{"compound": "Zn2VO7P", "space_group": "Cm", "method": "r²SCAN", "largest shear thickness coupling k2 [%]": 33.7, "largest clamped film e31f [C/m²]": 3.09, "largest harvesting figure [GPa]": 36.0}
{"compound": "TaMgLaCaO6", "space_group": "Pc", "method": "r²SCAN", "largest shear thickness coupling k2 [%]": 0.2, "largest clamped film e31f [C/m²]": 0.33, "largest harvesting figure [GPa]": 0.5}
{"compound": "ordered BeSiAs0.5P1.5", "space_group": "C2", "method": "r²SCAN", "largest shear thickness coupling k2 [%]": 0.4, "largest clamped film e31f [C/m²]": 0.20, "largest harvesting figure [GPa]": 0.5}
{"compound": "Bi4Te3Se3", "space_group": "Cm", "method": "r²SCAN+rVV10 and r²SCAN", "largest shear thickness coupling k2 [%]": 0.3, "largest clamped film e31f [C/m²]": 0.22, "largest harvesting figure [GPa]": 0.07}
{"compound": "SnCuNd3S7", "space_group": "P6_3", "method": "r²SCAN", "largest shear thickness coupling k2 [%]": 25.8, "largest clamped film e31f [C/m²]": 1.72, "largest harvesting figure [GPa]": 15.8}
{"compound": "In7S10", "space_group": "R32", "method": "r²SCAN+rVV10 and r²SCAN", "largest shear thickness coupling k2 [%]": 4.7, "largest clamped film e31f [C/m²]": 0.29, "largest harvesting figure [GPa]": 0.97}
{"compound": "MgZn2IrO6", "space_group": "R3", "method": "r²SCAN and HSE06", "largest shear thickness coupling k2 [%]": 4.3, "largest clamped film e31f [C/m²]": 1.14, "largest harvesting figure [GPa]": 7.2}
{"compound": "BaTeF6", "space_group": "Fdd2", "method": "r²SCAN", "largest shear thickness coupling k2 [%]": 5.7, "largest clamped film e31f [C/m²]": 0.31, "largest harvesting figure [GPa]": 1.3}
{"compound": "kesterite ZnCu2SiSe4", "method": "r²SCAN", "largest shear thickness coupling k2 [%]": 0.1, "largest clamped film e31f [C/m²]": 0.07, "largest harvesting figure [GPa]": 0.05}
{"compound": "CdSiN2", "space_group": "Pna21", "method": "r²SCAN", "largest shear thickness coupling k2 [%]": 3.6, "largest clamped film e31f [C/m²]": 0.85, "largest harvesting figure [GPa]": 7.1}
{"compound": "IrMnBaO6", "space_group": "P312", "method": "r²SCAN+U and HSE06", "largest shear thickness coupling k2 [%]": 0.2, "largest clamped film e31f [C/m²]": 0.22, "largest harvesting figure [GPa]": 0.31}
{"compound": "IrSF", "space_group": "P3m1", "method": "r²SCAN+rVV10 and r²SCAN", "largest shear thickness coupling k2 [%]": 1.8, "largest clamped film e31f [C/m²]": 0.50, "largest harvesting figure [GPa]": 4.1}
{"compound": "Ni4Zr3Sb2As2", "space_group": "I-42m", "method": "r²SCAN", "largest shear thickness coupling k2 [%]": 0.1, "largest clamped film e31f [C/m²]": 0.16, "largest harvesting figure [GPa]": 0.14}
{"compound": "BaAg2SnSe2S2", "space_group": "C2", "method": "r²SCAN+rVV10 and r²SCAN", "largest shear thickness coupling k2 [%]": 1.2, "largest clamped film e31f [C/m²]": 0.26, "largest harvesting figure [GPa]": 0.53}
{"compound": "Sr2ZnBiSb", "space_group": "Cmc21", "method": "r²SCAN+rVV10 and r²SCAN", "largest shear thickness coupling k2 [%]": 23.4, "largest clamped film e31f [C/m²]": 1.35, "largest harvesting figure [GPa]": 9.2}
{"compound": "VNbBaO6", "space_group": "P3", "method": "r²SCAN", "largest shear thickness coupling k2 [%]": 2.6, "largest clamped film e31f [C/m²]": 0.69, "largest harvesting figure [GPa]": 2.0}
{"compound": "AlZnON", "space_group": "Pca2_1", "method": "r²SCAN", "largest shear thickness coupling k2 [%]": 8.6, "largest clamped film e31f [C/m²]": 0.99, "largest harvesting figure [GPa]": 12.2}
{"compound": "3R-MoSeS", "space_group": "R3m", "method": "r²SCAN+rVV10 and r²SCAN", "largest shear thickness coupling k2 [%]": 3.5, "largest clamped film e31f [C/m²]": 0.65, "largest harvesting figure [GPa]": 3.0}
{"compound": "Al2MnTe4", "space_group": "I-42m", "method": "r²SCAN+rVV10 and PBEsol+U", "largest shear thickness coupling k2 [%]": 0.2, "largest clamped film e31f [C/m²]": 0.05, "largest harvesting figure [GPa]": 0}
{"compound": "Li4Ga3Si3O12Br", "space_group": "P-43n", "method": "r²SCAN", "largest shear thickness coupling k2 [%]": 1.5, "largest clamped film e31f [C/m²]": 0.17, "largest harvesting figure [GPa]": 0.62}
{"compound": "ScLaGe2O7", "space_group": "C2", "method": "r²SCAN", "largest shear thickness coupling k2 [%]": 15.3, "largest clamped film e31f [C/m²]": 1.05, "largest harvesting figure [GPa]": 8.1}
{"compound": "CuAu-ordered InCuTe2", "space_group": "P-4m2", "method": "r²SCAN+rVV10 and r²SCAN", "largest shear thickness coupling k2 [%]": 0.1, "largest clamped film e31f [C/m²]": 0.05, "largest harvesting figure [GPa]": 0}
{"compound": "CaLaFeTiO6", "space_group": "Pc", "method": "r²SCAN+U and HSE06", "largest shear thickness coupling k2 [%]": 0.5, "largest clamped film e31f [C/m²]": 0.74, "largest harvesting figure [GPa]": 1.4}
{"compound": "Ag3SO4F", "space_group": "P-43m", "method": "r²SCAN", "largest shear thickness coupling k2 [%]": 27.1, "largest clamped film e31f [C/m²]": 0.76, "largest harvesting figure [GPa]": 7.1}
{"compound": "V5MgO12", "space_group": "P1", "method": "r²SCAN+U and HSE06", "largest shear thickness coupling k2 [%]": 1.5, "largest clamped film e31f [C/m²]": 0.32, "largest harvesting figure [GPa]": 0.98}
{"compound": "MoSBr", "space_group": "F-43m", "method": "r²SCAN", "largest shear thickness coupling k2 [%]": 0.8, "largest clamped film e31f [C/m²]": 0.16, "largest harvesting figure [GPa]": 0.34}
{"compound": "AlCuCl4", "space_group": "P-42c", "method": "r²SCAN", "largest shear thickness coupling k2 [%]": 1.8, "largest clamped film e31f [C/m²]": 0.08, "largest harvesting figure [GPa]": 0.19}
{"compound": "Zn2CdSe3", "space_group": "Cc", "method": "r²SCAN+rVV10 and r²SCAN", "largest shear thickness coupling k2 [%]": 0.6, "largest clamped film e31f [C/m²]": 0.14, "largest harvesting figure [GPa]": 0.2}
{"compound": "CaMg3(CO3)4", "space_group": "R32", "method": "r²SCAN", "largest shear thickness coupling k2 [%]": 5.1, "largest clamped film e31f [C/m²]": 0.67, "largest harvesting figure [GPa]": 6.4}
{"compound": "Cu2Y2O5", "space_group": "Pna2_1", "method": "r²SCAN and HSE06", "largest shear thickness coupling k2 [%]": 0.0, "largest clamped film e31f [C/m²]": 0.11, "largest harvesting figure [GPa]": 0.1}
{"compound": "GaMg2SbN4", "space_group": "Pmn2_1", "method": "r²SCAN", "largest shear thickness coupling k2 [%]": 8.0, "largest clamped film e31f [C/m²]": 1.05, "largest harvesting figure [GPa]": 11.9}
{"compound": "Cs2S3", "space_group": "Cmc21", "method": "r²SCAN+rVV10 and r²SCAN", "largest shear thickness coupling k2 [%]": 1.6, "largest clamped film e31f [C/m²]": 0.17, "largest harvesting figure [GPa]": 0.53}